Computed values

1. CuNi$_{4}$O$_{5}$ in P$\bar{1}$, No. 2: r2SCAN+U E$_{form}$ -1.12 eV atom⁻¹
2. C15 HfMo$_{2}$(100) grown on body-centered tetragonal In(110): r2SCAN+rVV10 work of separation W$_{sep}$ 3.36 J/m², minimum atom–atom distance between film and substrate 2.88 Å, Φ(film) − Φ(substrate) -0.32 eV
3. CaAl$_{2}$Ge$_{2}$ in P6$_{3}$/mmc, No. 194: r2SCAN electronic density of states at the Fermi level N(E$_{F}$) 0.11 per eV per atom
4. KSmHP3O10 in P-1, at 300 K: r2SCAN median group velocity of heat-carrying phonons along the direction of highest thermal conductivity 2.2 km s⁻¹, median phonon lifetime (heat-carrying modes, κ$_{max}$ direction) 6.4 ps
5. KVF$_{2}$Cl$_{2}$ in P4/mmm, No. 123: PBEsol bulk modulus 54 GPa
6. NaPrTe$_{2}$ in Fd$\bar{3}$m, No. 227, point defect Na$_{\mathrm{i}}$: DD-RSH-CAM (remark: 4f levels left out) donor level (1+/0) above E$_{v}$ 1.84 eV, donor level (1+/0) below E$_{c}$ 0.02 eV
7. YTl$_{2}$BiS$_{4}$ in P2/m, No. 10, point defect Sn$_{\mathrm{Bi}}$, 1 in every 4 substituted: LDA substitution energy E$_{sub}$ 0.19 eV
8. BaAu$_{2}$Al$_{3}$ in C2/m, No. 12: r2SCAN plasma frequency 3.79 eV, root-mean-square Fermi velocity 5.61 ×10⁵ m/s, ρ·λ 20.9 ×10⁻¹⁶ Ω m², minimum plasma energy ħω_p 2.59 eV, maximum plasma energy ħω_p 5.13 eV, ρ × λ (best axis) 12.7 ×10⁻¹⁶ Ω m²